formula & symmetry & method & result \\
\hline
Zr3NiAs2 & Pnma & r2SCAN & bare plasma frequency ω$_{pl}$ 2.60 eV; square root of the mean-square Fermi velocity 3.06 ×10⁵ m/s; ρ·λ 23.7 ×10⁻¹⁶ Ω m²; lowest free-carrier plasma energy 1.61 eV; maximum plasma energy ħω_p 3.43 eV; resistivity scaling figure of merit ρλ for the best axis 13.4 ×10⁻¹⁶ Ω m² \\
ZrGd$_3$O & Pm$\bar{3}$m & r2SCAN & bare plasma frequency ω$_{pl}$ 2.12 eV; square root of the mean-square Fermi velocity 2.20 ×10⁵ m/s; ρ·λ 26.2 ×10⁻¹⁶ Ω m² \\
ScZrNiZn & F-43m & r2SCAN & bare plasma frequency ω$_{pl}$ 3.47 eV; square root of the mean-square Fermi velocity 3.06 ×10⁵ m/s; ρ·λ 13.3 ×10⁻¹⁶ Ω m² \\
Hf2Pt9Ga & P4/mmm & r2SCAN & bare plasma frequency ω$_{pl}$ 2.78 eV; square root of the mean-square Fermi velocity 3.71 ×10⁵ m/s; ρ·λ 26.5 ×10⁻¹⁶ Ω m²; lowest free-carrier plasma energy 2.52 eV; maximum plasma energy ħω_p 2.90 eV; resistivity scaling figure of merit ρλ for the best axis 24.3 ×10⁻¹⁶ Ω m² \\
Ag$_3$Pd$_4$Mg$_2$ & C2/m & r2SCAN & bare plasma frequency ω$_{pl}$ 5.79 eV; square root of the mean-square Fermi velocity 8.68 ×10⁵ m/s; ρ·λ 13.6 ×10⁻¹⁶ Ω m²; lowest free-carrier plasma energy 5.09 eV; maximum plasma energy ħω_p 6.54 eV; resistivity scaling figure of merit ρλ for the best axis 11.3 ×10⁻¹⁶ Ω m² \\
PdAgBr$_5$ & C2/c & r2SCAN+rVV10 & bare plasma frequency ω$_{pl}$ 1.22 eV; square root of the mean-square Fermi velocity 2.39 ×10⁵ m/s; ρ·λ 101 ×10⁻¹⁶ Ω m²; lowest free-carrier plasma energy 0.38 eV; maximum plasma energy ħω_p 2.03 eV; resistivity scaling figure of merit ρλ for the best axis 40.9 ×10⁻¹⁶ Ω m² \\
IrGdBN & P4/nmm & r2SCAN & bare plasma frequency ω$_{pl}$ 2.61 eV; square root of the mean-square Fermi velocity 5.07 ×10⁵ m/s; ρ·λ 38.7 ×10⁻¹⁶ Ω m²; lowest free-carrier plasma energy 1.68 eV; maximum plasma energy ħω_p 2.97 eV; resistivity scaling figure of merit ρλ for the best axis 29.9 ×10⁻¹⁶ Ω m² \\
CoMgLa & Cmcm & r2SCAN & bare plasma frequency ω$_{pl}$ 2.62 eV; square root of the mean-square Fermi velocity 3.86 ×10⁵ m/s; ρ·λ 30.2 ×10⁻¹⁶ Ω m²; lowest free-carrier plasma energy 1.69 eV; maximum plasma energy ħω_p 3.01 eV; resistivity scaling figure of merit ρλ for the best axis 23.0 ×10⁻¹⁶ Ω m² \\
Pd6S & P-31c & r2SCAN & bare plasma frequency ω$_{pl}$ 3.36 eV; square root of the mean-square Fermi velocity 3.43 ×10⁵ m/s; ρ·λ 16.1 ×10⁻¹⁶ Ω m²; lowest free-carrier plasma energy 3.01 eV; maximum plasma energy ħω_p 3.53 eV; resistivity scaling figure of merit ρλ for the best axis 15.6 ×10⁻¹⁶ Ω m² \\
ZrAg$_3$Te$_4$ & P$\bar{4}$3m & r2SCAN+rVV10 & bare plasma frequency ω$_{pl}$ 2.12 eV; square root of the mean-square Fermi velocity 2.30 ×10⁵ m/s; ρ·λ 26.7 ×10⁻¹⁶ Ω m² \\
Sc$_3$La$_2$ & R$\bar{3}$m & r2SCAN & bare plasma frequency ω$_{pl}$ 2.71 eV; square root of the mean-square Fermi velocity 2.85 ×10⁵ m/s; ρ·λ 20.8 ×10⁻¹⁶ Ω m²; lowest free-carrier plasma energy 1.78 eV; maximum plasma energy ħω_p 3.07 eV; resistivity scaling figure of merit ρλ for the best axis 16.8 ×10⁻¹⁶ Ω m² \\
PuIr3B2 & P6/mmm & r2SCAN & bare plasma frequency ω$_{pl}$ 3.43 eV; square root of the mean-square Fermi velocity 4.41 ×10⁵ m/s; ρ·λ 20.0 ×10⁻¹⁶ Ω m²; lowest free-carrier plasma energy 3.36 eV; maximum plasma energy ħω_p 3.46 eV; resistivity scaling figure of merit ρλ for the best axis 16.9 ×10⁻¹⁶ Ω m² \\
Al$_3$Nb$_4$Sc$_2$C$_3$ & C2/c & r2SCAN & bare plasma frequency ω$_{pl}$ 2.31 eV; square root of the mean-square Fermi velocity 2.36 ×10⁵ m/s; ρ·λ 23.9 ×10⁻¹⁶ Ω m²; lowest free-carrier plasma energy 2.06 eV; maximum plasma energy ħω_p 2.56 eV; resistivity scaling figure of merit ρλ for the best axis 20.0 ×10⁻¹⁶ Ω m² \\
cubic Laves phase Au$_2$Na & - & r2SCAN & bare plasma frequency ω$_{pl}$ 5.79 eV; square root of the mean-square Fermi velocity 10.3 ×10⁵ m/s; ρ·λ 15.3 ×10⁻¹⁶ Ω m² \\
PdVS2 & R3m & r2SCAN & bare plasma frequency ω$_{pl}$ 2.53 eV; square root of the mean-square Fermi velocity 2.72 ×10⁵ m/s; ρ·λ 22.2 ×10⁻¹⁶ Ω m²; lowest free-carrier plasma energy 2.49 eV; maximum plasma energy ħω_p 2.60 eV; resistivity scaling figure of merit ρλ for the best axis 21.4 ×10⁻¹⁶ Ω m² \\
SnRhPd$_2$ & P4/mmm & r2SCAN & bare plasma frequency ω$_{pl}$ 4.37 eV; square root of the mean-square Fermi velocity 3.26 ×10⁵ m/s; ρ·λ 9.54 ×10⁻¹⁶ Ω m²; lowest free-carrier plasma energy 3.83 eV; maximum plasma energy ħω_p 4.61 eV; resistivity scaling figure of merit ρλ for the best axis 9.07 ×10⁻¹⁶ Ω m² \\